Computed values

[r2SCAN] TaAuO4 (Pmma): cell volume = 167.4 Å³, number of atoms in the cell = 12